TiZn4 in R-3m was studied in r²SCAN, where its shear modulus equals 45 GPa and its Young's modulus equals 118 GPa.
Mg2Ir in I4/mmm was studied in r²SCAN, where its shear modulus equals 55.1 GPa, its Young's modulus equals 136 GPa, its Poisson ratio equals 0.23, its density equals 8.07 g/cm³, its hydrostatic bulk modulus equals 72.3 GPa and its universal anisotropy index equals 2.8.
Ca3NiIn3Si2 in P-62m was studied in r²SCAN, where its shear modulus equals 44.0 GPa, its Young's modulus equals 107 GPa, its Poisson ratio equals 0.22, its density equals 4.87 g/cm³, its hydrostatic bulk modulus equals 63.5 GPa and its universal anisotropy index equals 0.37.
Within r²SCAN, Zn3In2Te6 in R3 is found to have a shear modulus of 19 GPa and a Young's modulus of 48 GPa.
Within r²SCAN, Zr2RhAu3 in P4mm is found to have a shear modulus of 36 GPa and a Young's modulus of 100 GPa.
Cd3Zn5Br16 in P2/m was studied in r2SCAN+rVV10, where its shear modulus equals 11 GPa and its Young's modulus equals 29 GPa.
Ba2Sn3Bi2 in C2/m was studied in r2SCAN+rVV10, where its shear modulus equals 7.2 GPa, its Young's modulus equals 20.2 GPa, its Poisson ratio equals 0.40, its density equals 7.19 g/cm³, its hydrostatic bulk modulus equals 33.0 GPa and its universal anisotropy index equals 8.2.
RbVF4·2H2O in C2/c was studied in r2SCAN+U, where its shear modulus equals 10.7 GPa, its Young's modulus equals 28.2 GPa, its Poisson ratio equals 0.31, its density equals 2.93 g/cm³, its hydrostatic bulk modulus equals 23.2 GPa and its universal anisotropy index equals 0.74.
CdCl2-type NiCl2 was studied in r2SCAN+U+rVV10, where its shear modulus equals 18.1 GPa, its Young's modulus equals 45.5 GPa, its Poisson ratio equals 0.26, its density equals 3.60 g/cm³, its hydrostatic bulk modulus equals 24.8 GPa and its universal anisotropy index equals 4.6. Experimentally, it has a density of 3.51 g/cm³ (298 K) and a bulk modulus of 25.3 GPa.
V5Mo3 in P4/mmm was studied in r²SCAN, where its shear modulus equals 32.3 GPa, its Young's modulus equals 92.5 GPa, its Poisson ratio equals 0.43, its density equals 8.03 g/cm³, its hydrostatic bulk modulus equals 222 GPa and its universal anisotropy index equals 8.8.
Within r²SCAN, Sc6CuAu5 in Cmmm is found to have a shear modulus of 40.0 GPa, a Young's modulus of 107 GPa, a Poisson ratio of 0.34, a density of 9.58 g/cm³, a hydrostatic bulk modulus of 110 GPa and a universal anisotropy index of 0.31.
Within r²SCAN, BaZnIn2Sn in Imm2 is found to have a shear modulus of 22.3 GPa, a Young's modulus of 57.3 GPa, a Poisson ratio of 0.29, a density of 6.59 g/cm³, a hydrostatic bulk modulus of 44.8 GPa and a universal anisotropy index of 0.42.
Within r2SCAN+U, CuMn2O5 in Cc is found to have a shear modulus of 87.3 GPa, a Young's modulus of 227 GPa, a Poisson ratio of 0.30, a density of 5.45 g/cm³, a hydrostatic bulk modulus of 187 GPa and a universal anisotropy index of 0.36.
Zr3Pt3As4 in I-43d was studied in r²SCAN, where its shear modulus equals 44.6 GPa, its Young's modulus equals 122 GPa, its Poisson ratio equals 0.37, its density equals 10.4 g/cm³, its hydrostatic bulk modulus equals 153 GPa and its universal anisotropy index equals 0.26.
Sr2LaCu3O7 in Pmmm was studied in r²SCAN, where its shear modulus equals 55.4 GPa, its Young's modulus equals 146 GPa, its Poisson ratio equals 0.32, its density equals 6.07 g/cm³, its hydrostatic bulk modulus equals 132 GPa and its universal anisotropy index equals 0.88.
HfTiZn in I4mm was studied in r²SCAN, where its shear modulus equals 63.2 GPa, its Young's modulus equals 161 GPa, its Poisson ratio equals 0.27, its density equals 9.07 g/cm³, its hydrostatic bulk modulus equals 119 GPa and its universal anisotropy index equals 1.8.
Within r2SCAN+U, BaMgCoF6 in C2/c is found to have a shear modulus of 23.9 GPa, a Young's modulus of 63.9 GPa, a Poisson ratio of 0.34, a density of 4.04 g/cm³, a hydrostatic bulk modulus of 65.6 GPa and a universal anisotropy index of 1.5.
C12H12I3N2Sb in P-1 was studied in r2SCAN+rVV10, where its shear modulus equals 5.5 GPa, its Young's modulus equals 14.3 GPa, its Poisson ratio equals 0.30, its density equals 2.68 g/cm³, its hydrostatic bulk modulus equals 8.4 GPa and its universal anisotropy index equals 16.
Within r²SCAN, La2PtAu in P2_1/m is found to have a shear modulus of 18.3 GPa, a Young's modulus of 50.8 GPa, a Poisson ratio of 0.39, a density of 10.5 g/cm³, a hydrostatic bulk modulus of 76.6 GPa and a universal anisotropy index of 0.99.
Zn2TiON2 in Cmc2_1 was studied in r²SCAN, where its shear modulus equals 50.9 GPa, its Young's modulus equals 135 GPa, its Poisson ratio equals 0.33, its density equals 5.09 g/cm³, its hydrostatic bulk modulus equals 129 GPa and its universal anisotropy index equals 0.15.
TiMoSn4 in I4/mcm was studied in r²SCAN, where its shear modulus equals 64.4 GPa, its Young's modulus equals 160 GPa, its Poisson ratio equals 0.25, its density equals 7.90 g/cm³, its hydrostatic bulk modulus equals 105 GPa and its universal anisotropy index equals 0.09.
MgV2Ru3 in P4/mmm was studied in r²SCAN, where its shear modulus equals 111 GPa, its Young's modulus equals 280 GPa, its Poisson ratio equals 0.26, its density equals 8.55 g/cm³, its hydrostatic bulk modulus equals 193 GPa and its universal anisotropy index equals 0.09.
La3ScSn2 in Immm was studied in r²SCAN, where its shear modulus equals 27.0 GPa, its Young's modulus equals 68.9 GPa, its Poisson ratio equals 0.27, its density equals 6.00 g/cm³, its hydrostatic bulk modulus equals 49.9 GPa and its universal anisotropy index equals 0.44.
Within r²SCAN, Tl2PbCu(NO2)6 in Fmmm is found to have a shear modulus of 14.1 GPa, a Young's modulus of 37.4 GPa, a Poisson ratio of 0.33, a density of 5.18 g/cm³, a hydrostatic bulk modulus of 35.9 GPa and a universal anisotropy index of 1.3.
Within r²SCAN, HfGaAl2 in I4/mmm is found to have a shear modulus of 89.6 GPa, a Young's modulus of 214 GPa, a Poisson ratio of 0.19, a density of 7.38 g/cm³, a hydrostatic bulk modulus of 116 GPa and a universal anisotropy index of 0.67.
MgZrRh4Zn2 in P4/mmm was studied in r²SCAN, where its shear modulus equals 75.2 GPa, its Young's modulus equals 197 GPa, its Poisson ratio equals 0.31, its density equals 9.35 g/cm³, its hydrostatic bulk modulus equals 173 GPa and its universal anisotropy index equals 0.25.
Within r²SCAN, Zr5C3N2 in R-3m is found to have a shear modulus of 181 GPa, a Young's modulus of 435 GPa, a Poisson ratio of 0.20, a density of 6.81 g/cm³, a hydrostatic bulk modulus of 243 GPa and a universal anisotropy index of 0.01.
Within r²SCAN, RhIr2Pt in R3m is found to have a shear modulus of 162 GPa, a Young's modulus of 416 GPa, a Poisson ratio of 0.28, a density of 19.7 g/cm³, a hydrostatic bulk modulus of 322 GPa and a universal anisotropy index of 0.26.
Within r²SCAN, Ca2Ir2GaGe3 in Cm is found to have a shear modulus of 40.7 GPa, a Young's modulus of 103 GPa, a Poisson ratio of 0.27, a density of 8.26 g/cm³, a hydrostatic bulk modulus of 67.1 GPa and a universal anisotropy index of 1.5.
BaCaSi2 in Pmc2_1 was studied in r²SCAN, where its shear modulus equals 26.4 GPa, its Young's modulus equals 64.9 GPa, its Poisson ratio equals 0.23, its density equals 3.46 g/cm³, its hydrostatic bulk modulus equals 38.3 GPa and its universal anisotropy index equals 0.70.
Within r2SCAN+rVV10, C15H24CrN3 in R3 is found to have a shear modulus of 5.8 GPa, a Young's modulus of 15.0 GPa, a Poisson ratio of 0.29, a density of 1.34 g/cm³, a hydrostatic bulk modulus of 11.7 GPa and a universal anisotropy index of 1.8.
Within r²SCAN, Sr2YRhO6 in P21/c is found to have a shear modulus of 60.5 GPa, a Young's modulus of 160 GPa, a Poisson ratio of 0.32, a density of 5.65 g/cm³, a hydrostatic bulk modulus of 148 GPa and a universal anisotropy index of 0.25.